Simulation summary

[r²SCAN] YPd6Al (space group P4/mmm): ωp = 3.86 eV, Fermi-surface rms average of vF = 3.96 ×10⁵ m/s, ρλ = 15.6 ×10⁻¹⁶ Ω m², ħω_p,min = 3.78 eV, largest intraband plasma frequency = 4.01 eV, ρλ product along the best axis = 13.2 ×10⁻¹⁶ Ω m²
[r²SCAN] Au6 Pd1 Sc1 (space group C2/m, No. 12): ωp = 4.86 eV, Fermi-surface rms average of vF = 6.46 ×10⁵ m/s, ρλ = 14.3 ×10⁻¹⁶ Ω m², ħω_p,min = 4.48 eV, largest intraband plasma frequency = 5.10 eV, ρλ product along the best axis = 13.1 ×10⁻¹⁶ Ω m²
[r2SCAN+U] tetragonal Ca3Mn2Ge3O12 garnet, temp. 600 K: third- to second-order force ratio F3/F2 in percent at classical thermal displacements = 23, percent of heat-carrying phonon scattering due to four-phonon processes = 8, wave-like tunneling share of κL in percent = 53
[r²SCAN] Ga2 O5 Ti1 (space group P21, No. 4): formation energy from the elements = -2.51 eV atom⁻¹
[r2SCAN + spin-orbit coupling] ScI3 (space group R-3), electrons: absolute Seebeck coefficient S(T = 300 K) at doping level N = 1e+18 cm⁻³ = -738 uV/K, absolute Seebeck coefficient S(T = 300 K) at doping level N = 1e+19 cm⁻³ = -539 uV/K, absolute Seebeck coefficient S(T = 300 K) at doping level N = 1e+20 cm⁻³ = -342 uV/K, absolute Seebeck coefficient S(T = 300 K) at doping level N = 1e+21 cm⁻³ = -151 uV/K
[r2SCAN+D4] AlV4S8 (space group F-43m): magnetization M = 0.38 Bohr magnetons per atom
[AM05] S4 Se1 Sr5 (space group C2/m, No. 12) (remark: doubtful): CBM effective mass = 0.40 m_e
[HSE06] F12 Hg4 Sr1 (space group Im-3, No. 204): theoretical band gap in one spin channel = 3.50 eV
[r2SCAN+rVV10] Ca5MgSe6 (space group C2/m): electron DOS mass mde = 1.0 m_e, effective density of states in the conduction band at 300 K = 2.5e+19 cm⁻³, energy offset of the second conduction band from the first = 0.62 eV, hole effective mass mh* = 0.81 m_e, density of states effective mass of holes = 1.3 m_e, effective DOS Nv (T = 300 K) = 3.8e+19 cm⁻³
[r2SCAN+rVV10] C5H17N2NaO11P2 (space group P-1, No. 2): average Bader charge of Na = 0.90 e, average Bader charge of C = 0.27 e, average Bader charge of P = 3.62 e, average Bader charge of O = -1.40 e, average Bader charge of N = -1.36 e, average Bader charge of H = 0.50 e
[r²SCAN] Ti3Fe2Cu (space group P4/mmm): wavelength of the reflectance dip = 440 nm, dip reflectivity R_dip = 47 %
[r²SCAN] In2 Ni1 (space group Fddd, No. 70): volume-normalised absorption cross-section of a small spherical particle in water over 400–700 nm = 10 μm²/μm³, volume-normalised absorption cross-section of a small spherical particle in water over 700–1350 nm = 5.7 μm²/μm³
[r²SCAN] Sr2 Zn3 (space group Cmcm, No. 63): magnetization M = 0.00 Bohr magnetons per atom
[PBEsol] As4 Ge1 Mg1 Si1 Zn1 (space group I-4, No. 82): atomic volume = 23.0 Å³/atom
[r²SCAN] Ag2 Au1 Ba1 Mg1 (space group Imm2, No. 44): principal component of the electric field gradient at the barium site = 3.36 ×10²¹ V/m², EFG asymmetry (Ba) = 0.50, absolute value of eQV_zz/h at the barium nucleus = 19.2 MHz, highest zero-field quadrupole resonance frequency of the Ba nuclei = 9.97 MHz, principal component of the electric field gradient at the magnesium site = 0.26 ×10²¹ V/m²
[r2SCAN with HSE06 band edges] CNAS (Ca3Al3NbSi2O14), lithium incorporated on the calcium sublattice: photoluminescence linewidth at 300 K for recombination of a conduction-band electron with the defect in charge state 0 = 0.81 eV